beta-quartz germanium(IV) oxide (#180)
functional: PET-OMat-S (machine-learned potential)
unit cell volume (9 atoms): 151.1 Å³
volume per atom: 16.79 Å³

Fe7C3 (Pnma)
functional: MS2
unit cell volume: 357.6 Å³
number of atoms in the cell: 40

CaIrZnGe2 (#119)
functional: r2SCAN meta-GGA
cell volume V: 181.7 Å³
number of atoms in the cell: 10

Zr2Co (#140)
functional: r2SCAN meta-GGA
cell volume V: 221.2 Å³
number of formula units Z: 4

Ta2Se9 (#2)
functional: r²SCAN+rVV10
unit cell volume: 568.3 Å³
number of atoms in the cell: 22
volume per atom: 25.83 Å³

In2Pd3Zn (#123)
functional: r²SCAN+rVV10
unit cell volume (6 atoms): 96.23 Å³

WCu7 (#225)
functional: r²SCAN+rVV10
cell volume V (32 atoms): 387.9 Å³

NbS2Br2 (#12)
functional: r²SCAN+rVV10
volume of the unit cell: 486.4 Å³
number of formula units Z: 4

Cu4Au3Ga4 (#1)
functional: r2SCAN meta-GGA
cell volume V: 165.0 Å³
number of atoms in the cell: 11

La2Ba2S3OCl2 (Pm)
functional: MACE-MPA-0 (machine-learned potential)
conventional cell volume (10 atoms): 339.0 Å³

Cs2PbBr6 (#225)
functional: DFT (PBEsol)
conventional cell volume: 1285 Å³
number of atoms in the cell: 36

Ag3AuZn (C2/c)
functional: PET-OMat-S (machine-learned potential)
unit cell volume (20 atoms): 345.0 Å³

Hf4ZnGa (#97)
functional: DFT (PBEsol)
volume of the unit cell (Z = 2): 226.8 Å³

NbAlAs (P4/nmm)
functional: r2SCAN meta-GGA
unit cell volume (Z = 2): 104.4 Å³

PdTi8As4Te8 (R-3m)
functional: r2SCAN meta-GGA
conventional cell volume (hexagonal axes, Z = 3): 1414 Å³
volume per atom: 22.44 Å³

VPtSi (#216)
functional: rSCAN
volume of the conventional unit cell (12 atoms): 194.3 Å³

thallium monotelluride (#140)
functional: MACE-MPA-0 (machine-learned potential)
unit cell volume: 571.1 Å³
number of atoms in the cell: 16
volume per atom: 35.69 Å³

Fe3CuN (Pm-3m)
functional: r2SCAN meta-GGA
conventional cell volume (Z = 1): 54.20 Å³

RuNiGeSi (#4)
functional: DFT (PBEsol)
cell volume (8 atoms): 100.8 Å³
volume per atom: 12.60 Å³

TiPo (#194)
functional: N12
unit cell volume (4 atoms): 90.70 Å³

YCd4O(BO3)3 (#8)
functional: DFT (PBEsol)
conventional cell volume (36 atoms): 424.1 Å³

Cd3Sn3Se5Te (#156)
functional: PET-MAD-S 1.6 (machine-learned potential)
unit cell volume: 405.0 Å³
number of atoms in the cell: 12

Ba2NiSbO6 (#225)
functional: optB88-vdW
unit cell volume: 543.1 Å³
number of formula units Z: 4

europium disilicide (#191)
functional: HSE06 hybrid DFT
remark: not the ground state; doubtful: it relaxed to a cell whose proportions differ from the given one's by over 8%
conventional cell volume (3 atoms): 63.15 Å³
volume per atom: 21.05 Å³

Co2AlSn2 (#164)
functional: HSE06 hybrid DFT
unit cell volume (5 atoms): 77.64 Å³

K2TaNbO6 (#225)
functional: DFT-LDA
unit cell volume: 491.3 Å³
number of atoms in the cell: 40

CaInICl2 (Cmc21)
functional: r2SCAN meta-GGA
cell volume (Z = 4): 655.9 Å³

ilmenite-type magnesium metagermanate (#148)
functional: DFT (PBEsol)
volume of the conventional unit cell (hexagonal axes): 293.4 Å³
number of formula units Z: 6
volume per atom: 9.778 Å³

K2SnHfSe4 (#10)
functional: DFT-LDA
cell volume V (8 atoms): 210.1 Å³

Sc4N3 (#166)
functional: r2SCAN meta-GGA
unit cell volume (hexagonal axes, 21 atoms): 280.8 Å³

tin sesquiselenide (#166)
functional: r²SCAN+rVV10
volume of the conventional unit cell (hexagonal axes, 15 atoms): 390.2 Å³

HfSTe (#216)
functional: LAK
unit cell volume: 1412 Å³
number of formula units Z: 16